First-principles data

Compound & Symmetry & Case & Method & Remark & Result & experiment \\
\hline
orthorhombic Cd3ZnTe4 & Pmc2_1 & (010) surface plane, 15.6 Å thick film & PET-OMAD-S (machine-learned potential) & - & surface formation energy 0.3 J m-2 & - \\
triclinic C16H11BrCl2O2 & P-1 & - & HSE06 & - & calculated minimum direct band gap 3.00 eV; calculated band gap in the presence of spin-orbit coupling 2.96 eV & - \\
Zn2SiO4 & I-42d & Zn vacancy & r2SCAN with HSE06 band edges & further charges may be stable & PL FWHM (300 K, electron capture, initial charge -1) 0.72 eV & - \\
tetragonal Ti2Pt9In & P4/mmm & Mo replacing Ti, on 1 of 4 sublattice sites & HISS & - & DOS near EF (about ±0.4 eV) 0.284 states/eV per atom; degree of spin polarisation around EF 12.60 %; total magnetic moment per cell 1.141 μB; maximum local spin moment 1.084 μB & - \\
monoclinic La2NiAgZn & P2_1/m & - & r2SCAN & - & lightness (L*) 81; CIELAB a* (+ red, − green) -1; CIELAB b* 5; CIELAB chroma C* 5 & - \\
hexagonal niobium digermanide & P6_222 & - & r2SCAN & - & ΔEf -0.3 eV per atom & formation enthalpy -87.1 kJ/mol (hexagonal, 298 K, derived from disproportionation temperature and thermodynamic data) \\
monoclinic Na2Cr2HfS6 & C2/m & - & r2SCAN & - & Cr spin moment magnitude (with SOC) 2.75 μB & - \\
TiAsTe & Immm & - & r2SCAN & - & ΔEf -0.8 eV per atom & - \\
cubic indium(III) phosphide & F-43m & complex of Cd replacing In and a vacancy on the P sublattice & HSE06 & shallow levels aren't counted & most positive stable charge state 2 e; lowest charge at which the defect is stable 0 e & - \\
monoclinic BiGaCrO5 & C2/c & - & r2SCAN+U & - & ΔEf -1.8 eV per atom & - \\
LiZnPO4 & Pna21 & at 300 K & r2SCAN & - & frequency at which the normalised accumulated lattice thermal conductivity for 100 nm crystallites reaches 50% 65 1/cm; frequency at which the normalised accumulated lattice thermal conductivity for 100 nm crystallites reaches 90% 107 1/cm & - \\
cubic ZrFe4Pd & F-43m & - & PBEsol & - & lowest zone-center optical phonon frequency (negative if imaginary) 144.3 1/cm & - \\
tetragonal SnGe6Si & I-4 & under biaxial strain of +2% in the (001) plane & SevenNet-0 (machine-learned potential) & - & cell volume per atom 25 Å3/atom & - \\
orthorhombic La2Ta3O8S2 & Pnnm & T = 300 K & r2SCAN & - & median MFP of heat-carrying phonons 52 nm; median speed of heat-carrying phonons 2.6 km s⁻¹; median τph (heat carriers) 17 ps & - \\
trigonal CaSnTeO6 & P-31c & - & r2SCAN & - & electric field gradient (EFG) Vzz at calcium nuclei -0.66 ×10²¹ V/m²; η of the EFG at Ca 0.00; magnitude of the Ca quadrupole coupling constant 0.652 MHz; highest pure quadrupole resonance frequency of calcium 0.140 MHz; electric field gradient (EFG) Vzz at tin nuclei 6.70 ×10²¹ V/m²; η of the EFG at Sn 0.00 & - \\
tetragonal V4Al3 & I4/mmm & - & r2SCAN & - & g(EF) 0.50 per eV per atom & - \\
Ti3Rh2Cd3 & P4/mmm & - & r2SCAN & the magnetic order is undecided & magnetic moment per atom 0.0 μB per atom & - \\
monoclinic Pd13In5 & C2/m & - & r2SCAN & - & PDOS(EF) of palladium 4d orbitals per eV per atom of Pd 0.20; PDOS(EF) of indium 5s orbitals per eV per atom of In 0.086; PDOS(EF) of indium 5p orbitals per eV per atom of In 0.20 & - \\
Ba2AgP & R3m & - & PBEsol & - & ΔEf -0.6 eV per atom & - \\
triclinic Ba3Al4O9 & P-1 & Cr replacing Al, crystallographic site 2i, (x, y, z) = (0.26, 0.72, 0.43) & HSE06 & - & charge-state transition level (-/2-) referenced to the VBM 5.28 eV; charge-state transition level (-/2-) under the CBM 0.14 eV & - \\
monoclinic bismuth(III) arsenate & P2_1/c & Si replacing As, defect formation energy minimized over growth conditions & r2SCAN with HSE06 band edges & further charges may be stable & ΔEf(q = +1) with the Fermi energy at the VBM 1.90 eV; ΔEf(q = 0) with the Fermi energy at the VBM 1.76 eV; ΔEf(q = -1) with the Fermi energy at the VBM 2.77 eV & - \\
rhombohedral GdBiTe3 & R3m & - & r2SCAN+rVV10 & - & basal-plane hole effective mass 0.67 mₑ; c-axis hole effective mass 0.61 mₑ & - \\
tetragonal HfAu8 & I4/mmm & - & r2SCAN & metallic, and in good metals electrons carry most of the heat & bulk modulus divided by modulus of rigidity 6.78; longitudinal acoustic velocity 3.14 km s⁻¹; transverse sound velocity 1.10 km s⁻¹; Debye sound velocity vD 1.25 km s⁻¹; θD 143 K; κph,min 0.44 W m-1 K-1 & - \\
hexagonal Tb3Ru4Al12 & P6_3/mmc & - & r2SCAN & - & μ_net without 4f moments 0.76 μB per formula unit; magnetization excluding 4f moments 0.028 T; Fermi-level spin polarization in percent (4f moments excluded) 3 & - \\
orthorhombic CoAl4 & Cmmm & - & r2SCAN & - & electric field gradient (EFG) Vzz at cobalt nuclei -4.69 ×10²¹ V/m²; η of the EFG at Co 0.88; magnitude of the Co quadrupole coupling constant 47.6 MHz; highest pure quadrupole resonance frequency of cobalt 9.36 MHz & - \\
Li2InGaTe4 & I-4 & - & PBEsol & - & K0 28 GPa & - \\
tetragonal Zn3SSe2 & I-4m2 & (100) surface plane, 5.9 Å thick film & r2SCAN+D4 & - & surface ionization potential 6.0 eV & - \\
orthorhombic BiAsS3 & Pnma & - & r2SCAN + SOC & The undoped crystal's own electrons and holes change the coefficient by 10 μV/K or more up to 10¹⁹ per cm³ at 900 K, and the second set's often at heavier doping and lower temperature too. Those values hang on the gap, and on giving electrons and holes the same relaxation time. r2SCAN usually makes a gap too narrow. HSE06 gives these bands a gap of 1.29 eV & Seebeck coefficient Sa of the undoped material at 600 K -295 uV/K; thermoelectric power of the undoped crystal parallel to the b axis at 600 K -674 uV/K; thermoelectric power of the undoped crystal parallel to the b axis at 900 K -462 uV/K; thermopower S (undoped, c direction, 600 K) 565 uV/K; thermopower S (undoped, c direction, 900 K) 391 uV/K & - \\
tetragonal NGW & I-4 & - & r2SCAN & - & absolute difference between majority- and minority-spin VBM energies 0.03 eV; spin splitting between the conduction band edges 0.06 eV & - \\
orthorhombic Co2Al & Cmmm & (100) surface plane, 8.0 Å thick film & optB88-vdW & - & electron work function 4.8 eV & - \\
silicon magnesium oxide glass (Si0.57Mg0.43O1.57) & - & - & r2SCAN+rVV10 & a learned potential made the glass & Cahill-Pohl lower limit to the thermal conductivity at 300 K 1.2 W m-1 K-1; Cahill-Pohl lower limit to the thermal conductivity at high T 1.4 W m-1 K-1; speed of sound (longitudinal) 6.49 km s⁻¹; S-wave velocity 3.64 km s⁻¹ & - \\
trigonal Cs3Cd2GeCl9 & P-3m1 & - & r2SCAN + SOC & - & spin splitting ΔEVB 0.00 meV; k-linear spin-splitting coefficient of the valence band 0.00 eV Å; spin splitting ΔCB 0.00 meV; SOC-induced spin-splitting parameter α (conduction band) 0.00 eV Å & - \\